[DFT (r2SCAN)] hexagonal GaYO3 (P6_3cm, No. 185) (remark: signs depend on the cell's orientation): ions' part of the Pockels coefficient (r33) = -0.41 pm/V, ions' part of the Pockels coefficient (r51) = 0.25 pm/V, ions' part of the Pockels coefficient (r13) = 0.11 pm/V